Simulation summary

SrPdAuSn$_{2}$ (P4/nmm, No. 129) by r²SCAN → volume of the unit cell (Z = 2) 241.0 Å³
B$_{2}$NP (Pmn2$_{1}$, No. 31) by r²SCAN → volume of the conventional unit cell 69.19 Å³, number of formula units Z 2
nickel trialuminide (NiAl$_{3}$) (R-3m, No. 166) by GGA-PBE → conventional cell volume (hexagonal axes) 174.9 Å³, number of atoms in the cell 12
RhCoCuNi (Pmm2) by PET-OMat-S (machine-learned potential) → unit cell volume (Z = 1) 48.48 Å³, volume per atom 12.12 Å³
SmCuO$_{2}$ (R-3m, No. 166) by GGA-PBEsol → cell volume (hexagonal axes, 12 atoms) 192.8 Å³, volume per atom 16.06 Å³
ilmenite-type LiNbO3 (R-3) by MACE-MPA-0 (machine-learned potential) → cell volume V (hexagonal axes, Z = 6) 352.4 Å³, volume per atom 11.75 Å³
pinchite (Hg$_{5}$O$_{4}$Cl$_{2}$) by r²SCAN → conventional cell volume 846.1 Å³, number of formula units Z 4
Cu$_{2}$RhO$_{2}$F (P-3m1, No. 164) by r²SCAN → conventional cell volume (Z = 1) 69.36 Å³
BePb5S4Te2 (P3m1) by PET-MAD-S 1.6 (machine-learned potential) → unit cell volume (12 atoms) 411.7 Å³
Ba3ScRhBi4 (P-4m2) by r²SCAN → unit cell volume (9 atoms) 320.9 Å³
In$_{2}$PAs (Pca2$_{1}$, No. 29) by GGA-PBEsol → unit-cell volume 387.8 Å³, number of formula units Z 4
KOs2S6 (Fd-3m) by r²SCAN+rVV10 → volume of the unit cell (Z = 8) 1681 Å³, volume per atom 23.34 Å³
In$_{3}$GaTe$_{2}$S$_{2}$ (Pm, No. 6) by PET-OMAD-S+D3(BJ) (machine-learned potential) → cell volume 219.6 Å³, number of formula units Z 1
cubic scandium(III) fluoride by vdW-DF2 → unit cell volume 69.01 Å³, number of formula units Z 1, volume per atom 17.25 Å³
Ba2ScAsS5O (I4mm) by r²SCAN → cell volume V 437.0 Å³, number of formula units Z 2, volume per atom 21.85 Å³
lithium hydroselenide (LiHSe) (Cc, No. 9) by r²SCAN → cell volume V 218.9 Å³, number of atoms in the cell 12, volume per atom 18.24 Å³
ordered Sn$_{0.5}$Ge$_{0.5}$O$_{2}$ (I-4m2, No. 119) by r²SCAN → unit cell volume 144.6 Å³, number of atoms in the cell 12, volume per atom 12.05 Å³
Rb2PdClF2Br (Amm2) by LDA → cell volume V (14 atoms) 315.1 Å³
Ba$_{2}$SrRu$_{3}$O$_{9}$ (R-3m, No. 166) by GGA-PBEsol → unit cell volume (hexagonal axes, 45 atoms) 591.1 Å³
YZrCu$_{2}$Ge$_{2}$ (P-6m2, No. 187) by optB88-vdW → conventional cell volume (6 atoms) 108.1 Å³, volume per atom 18.01 Å³
ZnGeSbP (Cc) by r²SCAN+rVV10 → unit cell volume (Z = 4) 376.2 Å³
LaInSi$_{2}$ (P-3m1, No. 164) by r²SCAN → cell volume 190.2 Å³, number of atoms in the cell 8
chalcopyrite-type CuPN$_{2}$ by MS0 → unit cell volume (Z = 4) 152.0 Å³
CsAg$_{3}$Se$_{2}$ (C2/m, No. 12) by r²SCAN → unit cell volume 634.8 Å³, number of atoms in the cell 24
Zr2PtPdAl2 (Amm2) by PET-OMAD-S (machine-learned potential) → unit cell volume (12 atoms) 201.8 Å³, volume per atom 16.82 Å³
Dy$_{4}$V$_{6}$Os$_{7}$ (Im-3m, No. 229) by GGA-PBE → conventional cell volume 595.3 Å³, number of atoms in the cell 34, volume per atom 17.51 Å³
AlB$_{2}$N$_{2}$P (P3m1, No. 156) by GGA-PBEsol → cell volume 56.33 Å³, number of formula units Z 1
Mn2AuS3 (Ibam) by r²SCAN → volume of the unit cell 518.4 Å³, number of formula units Z 4
C$_{12}$H$_{12}$ClCuN$_{4}$O$_{4}$S$_{4}$ (P-1, No. 2) by r²SCAN+rVV10 → cell volume 891.5 Å³, number of formula units Z 2, volume per atom 11.73 Å³
HfZrI4Cl2 (C2) by rev-vdW-DF2 → unit cell volume (16 atoms) 551.4 Å³
LaFeTh$_{2}$N$_{5}$ (I4/mcm, No. 140) by r²SCAN → unit cell volume (Z = 4) 523.8 Å³
La$_{2}$Co$_{4}$SiGe$_{3}$ (Amm2, No. 38) by SevenNet-l3i5 (machine-learned potential) → volume of the conventional unit cell 340.0 Å³, number of atoms in the cell 20